The (001) face of Au-Ag compound AuAg3 [Cmcm] (film 9.4 angstroms in thickness) was studied in EAM (force field), where its surface energy equals 0.93 J/m2. Within r2SCAN, the Ca-Au-Al compound CaAu6Al [P4/mmm] is found to have a states at the Fermi level of 0.40 per eV per atom.